Simulation summary

According to optB88-vdW, ZrRu3C in Pm-3m, no. 221 has a unit-cell volume (Z = 1) of 69.40 Å³ and a volume per atom of 13.88 Å³.
According to r²SCAN, Ti6PdSb in P63/mmc has a unit-cell volume of 273.4 Å³ and a number of formula units Z of 2.
At the GFN1-xTB (tight binding) level, NbWMo2S8 in P-6m2, no. 187 shows a unit-cell volume (12 atoms) of 205.9 Å³.
According to MACE-MPA-0 (machine-learned potential), Ti3Nb in Fm-3m has a unit-cell volume of 276.1 Å³ and a number of atoms in the cell of 16.
At the r²SCAN level, Au3GaO4 in P-1, no. 2 shows a unit-cell volume (Z = 1) of 108.3 Å³.
According to PET-MAD-S 1.6 (machine-learned potential), PbSnSe2 in P4/nmm, no. 129 has a unit-cell volume of 230.4 Å³ and a number of formula units Z of 2.
At the PET-MAD-S 1.6 (machine-learned potential) level, Na5LiS6 in Amm2, no. 38 shows a unit-cell volume of 514.2 Å³, a number of formula units Z of 2 and a volume per atom of 21.43 Å³.
At the WC level, Rb2InBiCl6 in Fm-3m, no. 225 shows a unit-cell volume (Z = 4) of 1391 Å³ and a volume per atom of 34.77 Å³.